{"compound": "Hf3N", "space_group": "P6_322, hexagonal", "method": "PBEsol + spin-orbit coupling", "plasma energy [eV]": 2.1, "root mean square Fermi speed [×10⁶ m/s]": 0.31, "states of both spins at Fermi level [per eV per atom]": 0.28, "electron phonon coupling lambda": 0.19, "transport electron phonon coupling": 0.23, "phonon energy below which half of the transport coupling lies [meV]": 15}
{"compound": "Ag2BaGeSe2S2", "space_group": "C2, monoclinic", "method": "r2SCAN", "powder d [pm/V]": 12.4, "largest d with pump and harmonic polarised alike [pm/V]": 18.0, "Miller ratio [pm/V]": 0.072}
{"compound": "YGa on GaN(000-1)", "method": "r2SCAN with HSE06 band edges", "remark": "this method failed its lab check", "electron barrier [eV]": 0.33, "hole barrier [eV]": 2.82}
{"compound": "AlZnPd4Hf2", "space_group": "P-3m1, trigonal", "method": "r2SCAN", "shear modulus [GPa]": 49.9, "Young's modulus [GPa]": 136, "Poisson ratio": 0.36, "density [g/cm³]": 10.8, "hydrostatic bulk modulus [GPa]": 163, "universal anisotropy index": 0.24}
{"compound": "NiCaF6", "space_group": "R-3, rhombohedral", "system": "uniaxial strain ∥ [1-100]: +4.5%", "method": "PBEsol", "lowest optical phonon at the zone centre (negative if imaginary) [cm⁻¹]": 98.01, "mean electronic relative permittivity": 2.890, "long-wavelength refractive index (mean over directions)": 1.700}
{"compound": "MnMgO2", "space_group": "R-3m, rhombohedral", "method": "r2SCAN", "density [g/cm³]": 4.59, "energy above competing phases [meV/atom]": 38, "cohesive energy [eV/atom]": 5.06}
{"compound": "Ca3SF3", "space_group": "R-3, rhombohedral", "method": "r2SCAN", "energy above hull [meV/atom]": 69, "cohesive energy [eV/atom]": 5.05, "density [g/cm³]": 2.73}
{"compound": "LiSO3F (lithium fluorosulfonate)", "space_group": "C2/m, monoclinic", "method": "r2SCAN", "density [g/cm³]": 2.26, "energy above competing phases [meV/atom]": -34, "cohesive energy [eV/atom]": 4.22}
{"compound": "AgLi2Br3", "space_group": "Imm2, orthorhombic", "method": "r2SCAN+rVV10 shifted to the HSE06 gap", "onset of direct absorption at 1 per μm [eV]": 4.33, "calculated onset above band gap [eV]": 0.14, "onset of direct absorption at 10 per μm [eV]": 5.33, "direct absorption at 589 nm [per μm]": 0.00, "efficiency of an ideal solar cell 0.5 μm thick by direct absorption [%]": 0.0}
{"compound": "C (carbon)", "space_group": "Fd-3m, cubic", "system": "pair made of substitutional As and substitutional O", "method": "HSE06", "remark": "As_C–O_C(0) has rearranged away from the named sites", "binding energy (positive if they attract) (Fermi level at mid-gap) [eV]": 2.32, "binding energy (positive if they attract) (between neutral defects) [eV]": 4.76}
{"compound": "chalcopyrite zinc tin antimonide (100) on a chalcopyrite copper indium telluride (001) substrate, fit 2", "method": "r2SCAN+rVV10 with HSE06 band edges", "remark": "not checked against measurements", "valence offset (film less substrate) [eV]": 0.20, "conduction offset (film less substrate) [eV]": -0.27}
{"compound": "LaFeGe3", "space_group": "I4mm", "system": "(001) surface", "method": "r2SCAN", "surface energy [J/m²]": 1.11}
{"compound": "Sr5Si2As", "space_group": "I4/mcm, tetragonal", "method": "r2SCAN", "bulk over shear modulus": 1.38, "longitudinal sound speed [km/s]": 4.37, "transverse sound speed [km/s]": 2.65, "mean sound speed [km/s]": 2.93, "Debye temperature [K]": 276, "minimum lattice thermal conductivity [W/(m K)]": 0.54}
{"compound": "Ga7Ni3", "space_group": "Im-3m, cubic", "system": "(111) slab", "method": "the study of adsorption in HSE06 (starting from r2SCAN's structures)", "adsorption energy of O by HSE06 [eV]": 0.38, "adsorption energy of N by HSE06 [eV]": 0.62, "adsorption energy of N less that of O by HSE06 [eV]": 0.248}
{"compound": "HfZr3C2N2", "space_group": "Cmmm", "method": "HSE06", "energy of formation [eV per atom]": -1.50}
{"compound": "Ba4SbAsCl2", "space_group": "P2/m, monoclinic", "method": "r2SCAN+rVV10", "electrons per atom (filled shells, As 4s)": 1.8, "band centre from the valence band top (filled shells, As 4s) [eV]": -8.57, "electrons per atom (filled shells, As 4p)": 5.0, "band centre from the valence band top (filled shells, As 4p) [eV]": -0.62, "electrons per atom (filled shells, Cl 3p)": 5.8, "band centre from the valence band top (filled shells, Cl 3p) [eV]": -4.85}